Computed values

MoSi2-type Ti2Pd, Cd_{Ti} center, on 1 of 18 sublattice sites / GGA-PBEsol / electronic density of states near the Fermi level (within about 0.4 eV) 0.863 states/eV per atom